When tetragonal MnBeCl4 (I-4) (double counting: following, kelvin: 600) is calculated with PBEsol+DMFT at 600 K, paramagnetic, the maximum persistent local moment μ_loc (one Cartesian component, paramagnetic DMFT) is 4.9 μ_B and the highest DMFT-calculated instantaneous local moment along the quantization axis is 4.88 μ_B.